Compound	Space group	Case	Theory	Lowest empty d level relative to the conduction band minimum (G0W0 on top of r²SCAN) [eV]
BaSr2Y2Cu2PtO10	Cm	start: r²SCAN	spin-polarised G0W0@r²SCAN	0.00
Y₂PtGeRu₂O₁₂	P312	start: r²SCAN	spin-polarised G0W0@r²SCAN	0.00